Calculated properties

SrNi2V2O8 (space group R-3), at 300 K by r²SCAN+U → κL along a in a single 100 nm grain 1.9 W m-1 K-1, lattice contribution to the thermal conductivity along b within one grain of size 100 nm 1.9 W m-1 K-1, single-grain lattice thermal conductivity κl (c axis, 100 nm grain) 1.1 W m-1 K-1
Mg2MnNbO6 (space group P1), evaluated at temperature T = 300 K by r²SCAN+U → κL along a in a single 100 nm grain 5.5 W m-1 K-1, lattice contribution to the thermal conductivity along b within one grain of size 100 nm 5.1 W m-1 K-1, single-grain lattice thermal conductivity κl (c axis, 100 nm grain) 5.5 W m-1 K-1
Cs3VO(CO3)(O2)2 (space group Cm), evaluated at temperature T = 300 K by r2SCAN meta-GGA → lattice contribution to the thermal conductivity along b within one grain of size 100 nm 0.47 W m-1 K-1
Li2B2O4(OH)4 (space group P21/c), evaluated at temperature T = 300 K by r²SCAN+rVV10 → lattice contribution to the thermal conductivity along b within one grain of size 100 nm 2.9 W m-1 K-1, single-grain lattice thermal conductivity κl (c axis, 100 nm grain) 2.9 W m-1 K-1